| Crystal | Symmetry | Functional | Result |
|---|---|---|---|
| K2HgF5 | C2/c | r2SCAN | field gradient Vzz (K) -1.41 ×10²¹ V/m²; field gradient's asymmetry (K) 0.98; quadrupole coupling size (K) 2.05 MHz; highest NQR line (K) 1.18 MHz |
| Ca3MnGa3Ge2 | P-62m | r2SCAN | field gradient Vzz (Ca) 1.58 ×10²¹ V/m²; field gradient's asymmetry (Ca) 0.71; quadrupole coupling size (Ca) 1.56 MHz; highest NQR line (Ca) 0.316 MHz; field gradient Vzz (Mn) -3.67 ×10²¹ V/m²; field gradient's asymmetry (Mn) 0.29 |
| Cu6IrO8Cl | Fm-3m | r2SCAN+U | field gradient Vzz (Cu) -8.04 ×10²¹ V/m²; field gradient's asymmetry (Cu) 0.63; quadrupole coupling size (Cu) 42.8 MHz; highest NQR line (Cu) 22.8 MHz; field gradient Vzz (O) 5.77 ×10²¹ V/m²; field gradient's asymmetry (O) 0.23 |
| YRh4CuSn2 | R-3m | r2SCAN | field gradient Vzz (Sn) 6.95 ×10²¹ V/m²; field gradient's asymmetry (Sn) 0.00 |
| RbAu3Se2 | P-3m1 | r2SCAN+rVV10 | field gradient Vzz (Rb) 1.99 ×10²¹ V/m²; field gradient's asymmetry (Rb) 0.00; quadrupole coupling size (Rb) 6.44 MHz; highest NQR line (Rb) 3.22 MHz; field gradient Vzz (Se) 8.84 ×10²¹ V/m²; field gradient's asymmetry (Se) 0.00 |
| K2Ca(SO4)2·H2O | P21/m | r2SCAN | field gradient Vzz (K) -0.93 ×10²¹ V/m²; field gradient's asymmetry (K) 0.26; quadrupole coupling size (K) 1.35 MHz; highest NQR line (K) 0.684 MHz; field gradient Vzz (Ca) 1.50 ×10²¹ V/m²; field gradient's asymmetry (Ca) 0.77 |
| ordered SrZr0.5Ti0.5O3 | Fm-3m | r2SCAN | field gradient Vzz (Sr) 0.00 ×10²¹ V/m²; field gradient Vzz (Zr) 0.00 ×10²¹ V/m²; field gradient Vzz (Ti) 0.00 ×10²¹ V/m²; field gradient Vzz (O) -0.31 ×10²¹ V/m²; field gradient's asymmetry (O) 0.00; quadrupole coupling size (O) 0.191 MHz |
| CuAu4Al2 | R-3m | r2SCAN | field gradient Vzz (Al) 0.16 ×10²¹ V/m²; field gradient's asymmetry (Al) 0.00; quadrupole coupling size (Al) 0.550 MHz; highest NQR line (Al) 0.165 MHz |
| Sn2AsTe | R-3m | r2SCAN+rVV10 | field gradient Vzz (Sn) 1.35 ×10²¹ V/m²; field gradient's asymmetry (Sn) 0.00; field gradient Vzz (As) -0.91 ×10²¹ V/m²; field gradient's asymmetry (As) 0.00; quadrupole coupling size (As) 6.82 MHz; highest NQR line (As) 3.41 MHz |
| RbIrPbH6 | P3m1 | r2SCAN | field gradient Vzz (Rb) 0.54 ×10²¹ V/m²; field gradient's asymmetry (Rb) 0.00; quadrupole coupling size (Rb) 1.74 MHz; highest NQR line (Rb) 0.870 MHz; field gradient's asymmetry (Pb) 0.00 |
| Cu3GaV4O14 | P1 | r2SCAN+U | field gradient Vzz (Ga) 4.02 ×10²¹ V/m²; field gradient's asymmetry (Ga) 0.42; quadrupole coupling size (Ga) 16.6 MHz; highest NQR line (Ga) 8.55 MHz |
| CaBi5 | Cmmm | r2SCAN+rVV10 | field gradient Vzz (Ca) 0.87 ×10²¹ V/m²; field gradient's asymmetry (Ca) 0.86; quadrupole coupling size (Ca) 0.856 MHz; highest NQR line (Ca) 0.169 MHz |
| adamite-type Zn2(PO4)(OH) | - | r2SCAN | field gradient Vzz (H) 4.25 ×10²¹ V/m²; field gradient's asymmetry (H) 0.02; quadrupole coupling size (H) 0.294 MHz; highest NQR line (H) 0.222 MHz; field gradient Vzz (P) 1.00 ×10²¹ V/m²; field gradient's asymmetry (P) 0.06 |
| AgNi3O2F6 | P-3m1 | r2SCAN+U | field gradient Vzz (Ag) -2.84 ×10²¹ V/m²; field gradient's asymmetry (Ag) 0.00; field gradient Vzz (Ni) -0.34 ×10²¹ V/m²; field gradient's asymmetry (Ni) 0.49; quadrupole coupling size (Ni) 1.34 MHz; highest NQR line (Ni) 0.697 MHz |
| CuMoTeO6 | P-421m | r2SCAN+U+rVV10 | field gradient Vzz (Cu) -25.5 ×10²¹ V/m²; field gradient's asymmetry (Cu) 0.00; quadrupole coupling size (Cu) 136 MHz; highest NQR line (Cu) 67.9 MHz; field gradient Vzz (Mo) -7.71 ×10²¹ V/m²; field gradient's asymmetry (Mo) 0.97 |
| La4P3 | I-43d | r2SCAN+rVV10 | field gradient Vzz (La) -7.23 ×10²¹ V/m²; field gradient's asymmetry (La) 0.00; quadrupole coupling size (La) 36.0 MHz; highest NQR line (La) 7.72 MHz; field gradient Vzz (P) 2.07 ×10²¹ V/m²; field gradient's asymmetry (P) 0.00 |